r²SCAN gives D019 MoCo3 (P63/mmc) a mean on site force constant (Mo) of 204 N/m and a mean on site force constant (Co) of 175 N/m.
r²SCAN gives SrRuRhB2 (I-4m2) a field gradient Vzz (Sr) of -11.0 ×10²¹ V/m², a field gradient's asymmetry (Sr) of 0.00, a quadrupole coupling size (Sr) of 81.2 MHz, a highest NQR line (Sr) of 13.5 MHz, a field gradient Vzz (Ru) of 12.8 ×10²¹ V/m² and a field gradient's asymmetry (Ru) of 0.00.
r²SCAN predicts that AuInBi (P3m1) has a lowest optical phonon at the zone centre (negative if imaginary) of 25.34 cm⁻¹.
r2SCAN+D3(BJ) gives Na₃HF₂ (Immm, #71) (+0.8% uniaxial strain along [001]) a theoretical band gap of 5.10 eV.
r²SCAN gives the (111) surface of InN (F-43m) (ending in In over N) a work function of 3.62 eV.
r²SCAN predicts that V₄AuGaC₂ (P6̄m2, #187) has a plasma energy of 3.3 eV, a root mean square Fermi speed of 0.34 ×10⁶ m/s, a states of both spins at Fermi level of 0.45 per eV per atom, an electron phonon coupling lambda of 0.26, a transport electron phonon coupling of 0.27 and a phonon energy below which half of the transport coupling lies of 31 meV.
r²SCAN predicts that Ta₂AlB (P6₃/mmc, #194) has a colour CIELAB (L*) of 72, a colour CIELAB (a*) of 0.00, a colour CIELAB (b*) of 5 and a colour CIELAB (C*) of 5.
r2SCAN+U gives thortveitite-type Mn₂P₂O₇ (C2/m, #12) a nearest neighbours (P–O) of 1.52 Å and a nearest neighbours (Mn–O) of 2.14 Å.
r²SCAN gives La₂PtCu₃ (Pmm2, #25) an interband ε2 (3 eV) of 12 and an interband ε2 (5 eV) of 5.9.
r2SCAN shifted to the HSE06 gap predicts that Sc₂Se₃ (C2/c, #15) has a refractive index at long wavelengths of 2.90, an electronic permittivity of 8.38, a refractive index at 589 nm of 3.49, a birefringence at long wavelengths of 0.064, a birefringence at 589 nm of 0.146 and an onset of direct absorption at 1 per μm of 2.03 eV.
Experiment gives BeAl6O10 (phase not stated) a formation enthalpy of -1344.9 kcal/mol (298 K). RPBE predicts that BeAl₆O₁₀ (P2₁/c, #14) has an energy of formation of -2.77 eV per atom.
HSE06 gives CsKMo₃O₁₀(010) (P1̄, #2) (terminated by K over O, from the bulk band edges) a surface ionization energy of 6.66 eV.
r²SCAN predicts that a crystalline ScTiN₂/a-Al₂O₃ stack, with 2 interfacial O atoms per nm² (remark: a learned potential made the glass) has a work function of the parted electrode of 4.314 eV and a unrelaxed work of separation of 3.130 J/m².
r2SCAN with HSE06 band edges gives As on Ge's site in Ge(SeO3)2 (P21/c) an emission width at 300 K (hole capture at charge -1) of 0.70 eV.
r2SCAN+rVV10 with HSE06 band edges predicts that Cmce Ga(111) on P-1 In4Sn3O12(001), fit 2 (remark: this method failed a lab check: a barrier's change between two metals on one substrate) has an electron barrier of -0.339 eV and a hole barrier of 3.12 eV.
r²SCAN gives Ca2Zn3Si (Fmmm) a width of hyperbolic range of 0.00 eV and a mean interband ε2 from 800 to 2500 nm of 35.
HSE06 gives double perovskite NaLa₂TaO₆ (+0.75% shear strain between [010] and [100]) a lowest optical phonon at the zone centre (negative if imaginary) of 60.52 cm⁻¹.
r²SCAN predicts that SmPd₂Al₃ (P6/mmm, #191) has a mean on site force constant (Sm) of 100 N/m, a mean on site force constant (Pd) of 98 N/m and a mean on site force constant (Al) of 116 N/m.
r2SCAN+rVV10 predicts that Fr2PuI6 (Fm-3m) has a net moment of 0.00 μB per atom.
r²SCAN gives Ca2MoO4 (I4/mmm) a density of 4.385 g/cm³, a mean distance to the nearest neighbour of 2.052 Å, a lattice constant a of 3.846 Å, a lattice constant c of 12.29 Å and a mean distance from the Ca site to its 9 nearest neighbours of 2.645 Å.
r2SCAN+rVV10 predicts that nickel monoaluminide (110) on top of hafnium disilicide (101) (C49 type) has a spacing of 1.92 Å.
r²SCAN predicts that BeSnN₂ (Pna2₁, #33) (at 300 K) has a lattice thermal conductivity within one 100 nm grain (a) of 8.0 W/(m K), a lattice thermal conductivity within one 100 nm grain (b) of 9.2 W/(m K) and a lattice thermal conductivity within one 100 nm grain (c) of 9.4 W/(m K).
Boltzmann equation in the hybrid HSE06 predicts that behierite (TaBO₄) (temperature: 300) has a mean lattice thermal conductivity at 300 K by the Boltzmann equation in HSE06 of 48.49 W/(m K), a lattice thermal conductivity in its worst direction at 300 K by the Boltzmann equation in HSE06 of 44.78 W/(m K), a ratio of the best direction's lattice thermal conductivity to the worst's at 300 K by the Boltzmann equation in HSE06 of 1.25, a mean width of the phonons, as a share of their frequency, at 300 K by the Boltzmann equation in HSE06 of 0.61 % and a share of the lattice thermal conductivity that is tunnelling between modes at 300 K by the Boltzmann equation in HSE06 of 0.93 %.
rVV10 gives Mg₂PbSiP₄ (I4̄, #82) a lowest optical phonon at the zone centre (negative if imaginary) of 84.24 cm⁻¹.
HSE06 predicts that CdZnIn₄Sn₂As₈ (C2, #5) has a theoretical band gap of 0.29 eV.
r²SCAN predicts that ZrMo₂SiC₄ (P3m1, #156) (-1% biaxial strain in the (10-10) plane) has a lowest optical phonon at the zone centre (negative if imaginary) of 85.78 cm⁻¹.
RPA+ on HSE06's orbitals predicts that Br hopping between interstitial positions in zinc-blende ZnS (1+ charge state) (remark: this method missed its lab check) has a migration barrier (in all three dimensions) of 0.85 eV.
r2SCAN+rVV10 gives the zirconium silicon selenide (001) (P4/nmm)/zinc gallate (100) (Fd3̄m) interface a shortest distance across of 2.17 Å and an interface dipole of -0.03 eV.
r2SCAN+rVV10 predicts that Rh₂RuAl₄ (R3m, #160) (+1% biaxial strain in the (0001) plane) (remark: doubtful: the average over energy may be far from the value at the Fermi level itself, and can even change the other way) has a density of states within about 0.2 eV of the Fermi level of 0.624 states/eV per atom.
r²SCAN gives La₆NiGe₂S₁₄ (P3, #143) (at 300 K) a frequency below which heat is carried in 100 nm grains (50%) of 40 cm-1 and a frequency below which heat is carried in 100 nm grains (90%) of 80 cm-1.
PET-OMAD-S (machine-learned potential) gives TiPdAu (I4mm, #107) (remark: without LO-TO splitting) a top optical phonon of 216 cm⁻¹.
r2SCAN + spin-orbit coupling predicts that conduction-band electrons in BaSb (P6̄2m, #189) (remark: The undoped crystal's own electrons and holes change the coefficient by 10 μV/K or more up to 10¹⁹ per cm³ at 600 K and up to 10¹⁹ at 900 K, and the second set's often at heavier doping and lower temperature too. Those values hang on the gap, and on giving electrons and holes the same relaxation time. r2SCAN usually makes a gap too narrow. HSE06 gives these bands a gap of 0.50 eV) has a Seebeck coefficient at 300 K (doping 1e+18 per cm³) of -430 μV/K, a Seebeck coefficient at 300 K (doping 1e+19 per cm³) of -242 μV/K, a Seebeck coefficient at 300 K (doping 1e+20 per cm³) of -103 μV/K and a Seebeck coefficient at 300 K (doping 1e+21 per cm³) of -47 μV/K.